DFT results

- Mn2NiLiO6 (space group C2/m): r²SCAN crystallographic density Dx 4.39 g/cm³, energy relative to the most stable decomposition products 49 meV atom⁻¹, cohesive energy per atom 4.80 eV per atom
- TiZr2N (space group Cmcm): r²SCAN crystallographic density Dx 6.10 g/cm³, energy relative to the most stable decomposition products 115 meV atom⁻¹, cohesive energy per atom 6.16 eV per atom, total DOS at the Fermi energy 0.54 per eV per atom
- MnCa2As2 (space group P42/mcm): r²SCAN crystallographic density Dx 3.96 g/cm³, cohesive energy per atom 3.75 eV per atom
- CuFeP (space group P4/nmm): r²SCAN crystallographic density Dx 6.92 g/cm³, energy relative to the most stable decomposition products 114 meV atom⁻¹, cohesive energy per atom 4.17 eV per atom, total DOS at the Fermi energy 0.20 per eV per atom
- GaLaSi (space group I41md): r²SCAN crystallographic density Dx 5.84 g/cm³, energy relative to the most stable decomposition products -12 meV atom⁻¹, cohesive energy per atom 4.62 eV per atom, total DOS at the Fermi energy 0.28 per eV per atom
- FeTaO4 (space group C2/m): r²SCAN crystallographic density Dx 6.52 g/cm³, cohesive energy per atom 6.46 eV per atom
- PdTeS (space group Cc): r2SCAN+rVV10 crystallographic density Dx 6.88 g/cm³, energy relative to the most stable decomposition products 29 meV atom⁻¹, cohesive energy per atom 3.66 eV per atom
- ordered Cs0.5Na0.5O (space group P63/mmc): r²SCAN crystallographic density Dx 4.20 g/cm³, cohesive energy per atom 2.99 eV per atom